First-principles data

Within DFT-r2SCAN, Sc4IrPd3 (space group #123) is found to have a density of states at the Fermi energy including spin-orbit interaction of 0.55 per eV per atom.